Formula  Space group  Theory  Result
Ba9Ge4O  I4/m  r²SCAN  volume of the unit cell (28 atoms) 1015 Å³; volume per atom 36.26 Å³
NbWS3Te  P3m1  PBE+D3(BJ)  volume of the unit cell (6 atoms) 116.8 Å³
Ba2TiNbO6  Fm-3m  AM05  volume of the unit cell (40 atoms) 526.0 Å³; volume per atom 13.15 Å³
IrCu2Al3  P-3m1  HSE03+SOC  volume of the unit cell (6 atoms) 79.82 Å³